Computed values

r2SCAN predicts that La2Si2Sr (P4/mbm, No. 127) has a hull distance of 18 meV/atom, a cohesive energy of 4.45 eV per atom, a N(E_F) of 0.38 per eV per atom, a γ_bare of 4.45 mJ/(mol K²) and a calculated density of 4.80 g/cm³.